DFT results

- omega-zirconium: r²SCAN density 6.55 g/cm³, energy above competing phases 0 meV/atom, cohesive energy 5.69 eV/atom, states at Fermi level 0.87 per eV per atom [measured: density 6.59 g/cm³ (ω); Zr (hcp, P63/mmc): cohesive energy 146 kcal/mol (heat of sublimation)]
- Ba-Pb-Sn-Bi compound BaPbSnBi [Pmmm]: r2SCAN+rVV10 density 8.68 g/cm³, energy above competing phases 90 meV/atom, cohesive energy 3.32 eV/atom, states at Fermi level 0.61 per eV per atom
- Cs₄CrSiP₄ [P2/m]: r2SCAN+rVV10 density 3.70 g/cm³, energy above competing phases 82 meV/atom, cohesive energy 3.10 eV/atom
- ThVO₃ (thorium vanadium oxide) [Pnma]: r2SCAN+U density 8.69 g/cm³, energy above competing phases 85 meV/atom